First-principles data

crystal; symmetry; functional; result
orthorhombic PtSiZr; Pnma; SevenNet-l3i5 (machine-learned potential); unit cell volume (Z = 4) 199.6 Å³
Ti2VCN2; I4mm; PET-OMAD-S (machine-learned potential); unit cell volume (12 atoms) 110.2 Å³